First-principles data

When NbRuSi (P4/nmm, #129) is calculated with HSE06, the unit cell volume (6 atoms) is 90.57 Å³.

When cubic VN is calculated with PBE, the cell volume V (Z = 4) is 70.31 Å³.

We ran rev-vdW-DF2 on SnPt<sub>2</sub>S<sub>6</sub> (P-3m1, #164) and found that its volume of the conventional unit cell (Z = 1) is 178.6 Å³.

We ran r2SCAN+rVV10 on PdSnSe<sub>3</sub> (C2/m, #12) and found that its volume of the unit cell (20 atoms) is 529.2 Å³ and its volume per atom is 26.46 Å³.

When Fe<sub>3</sub>Mn<sub>2</sub>Si<sub>3</sub> (Ibam, #72) is calculated with PBE, the cell volume is 370.6 Å³ and the number of formula units Z is 4.

When NbRu<sub>2</sub>RhAl<sub>2</sub> (P2/m, #10) is calculated with MS-PBEl, the unit cell volume is 85.35 Å³ and the number of formula units Z is 1.

We ran OFR2 on W2TiSiC4 (P3m1) and found that its cell volume V is 97.81 Å³ and its number of formula units Z is 1.

We ran r2SCAN on PdNi<sub>2</sub>Si<sub>2</sub> (I4/mmm, #139) and found that its unit-cell volume (Z = 2) is 129.8 Å³.

We ran LDA on AuCu (P2<sub>1</sub>3, #198) and found that its cell volume V (Z = 4) is 112.8 Å³ and its volume per atom is 14.09 Å³.

When Ba<sub>4</sub>Mg<sub>4</sub>Bi<sub>2</sub>SbAsH<sub>4</sub> (Pm, #6) is calculated with MS-PBEl, the unit cell volume (Z = 1) is 418.9 Å³.

We ran PBEsol on NaTlFe<sub>2</sub>Te<sub>4</sub> (C2, #5) and found that its unit cell volume (Z = 2) is 452.5 Å³.

We ran r2SCAN+D3(BJ) on ZrTi<sub>3</sub>Te<sub>12</sub> (Cm, #8) and found that its volume of the unit cell is 886.5 Å³, its number of formula units Z is 2 and its volume per atom is 27.70 Å³.

When Zr<sub>3</sub>SiS<sub>4</sub> (R-3m, #166) is calculated with r2SCAN, the cell volume (hexagonal axes, 24 atoms) is 550.8 Å³.

When Mg<sub>2</sub>CdSe<sub>3</sub> (Cc, #9) is calculated with SevenNet-l3i5 (machine-learned potential), the unit-cell volume is 671.8 Å³ and the number of formula units Z is 4.

We ran r2SCAN+rVV10 on Al<sub>2</sub>BiSb (P2, #3) and found that its cell volume V is 2210 Å³ and its number of atoms in the cell is 80.

We ran r2SCAN on cubic BaSnO<sub>3</sub> and found that its volume of the conventional unit cell (5 atoms) is 70.73 Å³ and its volume per atom is 14.15 Å³.